First-principles data

Compound, Space group, Theory, Metalens zone efficiency at 365 nm [%]
PbGeO3, R-3, "Meep, on r2SCAN with the gap of HSE06", 60.9